Calculated properties

When monoclinic RhNi2Ti3 (P2/m) is calculated with r2SCAN, the permittivity at 633 nm (ε1) is 1.5 and the permittivity at 633 nm (ε2) is 18.